Calculated properties

The (001) facet of MgMo₂O₅ [Cmcm] (O-terminated, with Mo beneath) was studied in r²SCAN+U, where its change in distance of the outermost O atoms from the slab midplane on relaxation equals -0.32 Å.
Within DFT (r2SCAN), the (100) facet of alpha-LiNbWO₆ (terminated by 3 O, with LiNbW beneath) is found to have a change in distance of the outermost O atoms from the slab midplane on relaxation of 0.11 Å.
The (111̄) facet of SrY₂RhO₆ [P2₁/c] (O-terminated, with Y₂O and O beneath) was studied in DFT (r2SCAN), where its change in distance of the outermost O atoms from the slab midplane on relaxation equals -0.24 Å.
Within DFT (r2SCAN), the (101) facet of La₃IrO₇ [Cmcm] (terminated by half a layer of O, with O and O beneath) is found to have a change in distance of the outermost O atoms from the slab midplane on relaxation of -0.20 Å.
The (110) facet of Ni₃Ga [Pm3̄m] (terminated by half a layer of NiGa, with 2 Ni beneath) was studied in DFT (r2SCAN), where its change in distance of the outermost Ga atoms from the slab midplane on relaxation equals -0.06 Å and its change in distance of the outermost Ni atoms from the slab midplane on relaxation equals -0.16 Å.
Within DFT (r2SCAN), the (102) facet of Cd₃BeS₄ [I4̄2m] (S-terminated, with Cd₃BeS₂ beneath) is found to have a change in distance of the outermost S atoms from the slab midplane on relaxation of 0.09 Å.
Within r²SCAN+rVV10, the (001) facet of La₅Si₂Bi₂ [Cmce] (terminated by 2 La, with Si beneath) is found to have a change in distance of the outermost La atoms from the slab midplane on relaxation of -0.25 Å.
The (01-12) surface of CaSc3Rh4 [R-3m] (ending in half a plane of Sc over 2 Rh) was studied in DFT (r2SCAN), where its change in distance of the outermost Sc atoms from the slab midplane on relaxation equals -0.20 Å.
The (010) facet of Cs₂LiVO₄ [Cmc2₁] (Cs-terminated, with Cs and O beneath) was studied in DFT (r2SCAN), where its change in distance of the outermost Cs atoms from the slab midplane on relaxation equals -0.08 Å.
Within r²SCAN+rVV10, the (001) facet of C₆H₇BrN₂O₃Pb [P2₁/c] (H-terminated, with 2 H (out of H₂N), N (out of H₂N), C and C beneath) is found to have a change in distance of the outermost H atoms from the slab midplane on relaxation of -0.28 Å.
Within DFT (r2SCAN), the (0001) facet of LaPdP [P6₃/mmc] (terminated by half a layer of La, with PdP beneath) is found to have a change in distance of the outermost La atoms from the slab midplane on relaxation of -0.37 Å.
The (010) facet of NdNiAl₄ [Cmcm] (terminated by half a layer of Al, with Al beneath) was studied in DFT (r2SCAN), where its change in distance of the outermost Al atoms from the slab midplane on relaxation equals -0.34 Å.
The (112) facet of KPb₂Br₅ [I4/mcm] (terminated by half a layer of Br, with half a layer of K₂Pb₂, Br, half a layer of Br and Pb beneath) was studied in r²SCAN+rVV10, where its change in distance of the outermost Br atoms from the slab midplane on relaxation equals -0.12 Å.
Within DFT (r2SCAN), the (112̄1) facet of epsilon-trinickel nitride (terminated by half a layer of N, with 3 Ni beneath) is found to have a change in distance of the outermost N atoms from the slab midplane on relaxation of -0.21 Å.
Within DFT (r2SCAN), the (101) facet of RhPt₄ [I4/m] (terminated by half a layer of Rh, with Pt beneath) is found to have a change in distance of the outermost Rh atoms from the slab midplane on relaxation of -0.26 Å.
Within DFT (r2SCAN), the (001) surface of TaNb3Ru4 [P4/mmm] (ending in half a plane of Nb over Ru) is found to have a change in distance of the outermost Nb atoms from the slab midplane on relaxation of -0.43 Å.
Within r²SCAN+rVV10, the (110) facet of ordered MgTe₀.₅S₀.₅ [I4̄2d] (Mg-terminated, with TeS beneath) is found to have a change in distance of the outermost Mg atoms from the slab midplane on relaxation of -0.48 Å.
The (201̄) facet of Ag₂PdP₂O₇ [C2/c] (terminated by half a layer of PdO₂, with O beneath) was studied in DFT (r2SCAN), where its change in distance of the outermost Pd atoms from the slab midplane on relaxation equals -1.08 Å.
Within r²SCAN+U, the (010) facet of nickelpicromerite (K₂Ni(SO₄)₂·6H₂O) (O-terminated, with H beneath) is found to have a change in distance of the outermost O atoms from the slab midplane on relaxation of -0.09 Å.
The (011̄1) facet of Yb₂O₂(CN₂) [P3̄m1] (O-terminated, with N beneath) was studied in DFT (r2SCAN), where its change in distance of the outermost O atoms from the slab midplane on relaxation equals -0.02 Å.
The (110) facet of vanadium(IV) oxide [I4/m] (O-terminated, with V beneath) was studied in r²SCAN+U, where its change in distance of the outermost O atoms from the slab midplane on relaxation equals 0.07 Å.
Within DFT (r2SCAN), the (001) facet of RbSc₃F₁₀ [Pmma] (terminated by half a layer of Sc, with Rb beneath) is found to have a change in distance of the outermost Sc atoms from the slab midplane on relaxation of -1.25 Å.
Within DFT (r2SCAN), the (010) surface of Bi3TaO7 [C2221] (ending in O (out of 4 O) over 2 Bi, 3 O (out of 4 O) and 2 O) is found to have a change in distance of the outermost O atoms from the slab midplane on relaxation of -0.50 Å.
Within r²SCAN+rVV10, the (001) facet of stannite Cu₂CdSnTe₄ (terminated by half a layer of Cu, with 2 Te beneath) is found to have a change in distance of the outermost Cu atoms from the slab midplane on relaxation of -1.30 Å.
The (111) facet of Mg₃Hf₂ZrN₆ [C2/m] (MgHfN₂-terminated, with MgZrN₂ beneath) was studied in DFT (r2SCAN), where its change in distance of the outermost N atoms from the slab midplane on relaxation equals -0.04 Å, its change in distance of the outermost Mg atoms from the slab midplane on relaxation equals -0.13 Å and its change in distance of the outermost Hf atoms from the slab midplane on relaxation equals -0.15 Å.
The (213̄4) facet of Gd₃ScO₆ [R3̄] (GdO-terminated, with GdO and O beneath) was studied in DFT (r2SCAN), where its change in distance of the outermost Gd atoms from the slab midplane on relaxation equals -0.22 Å and its change in distance of the outermost O atoms from the slab midplane on relaxation equals -0.07 Å.